Simulation summary

compound  space group  method  volume [Å³/atom]
AuInF6  P41212  r2SCAN  13.7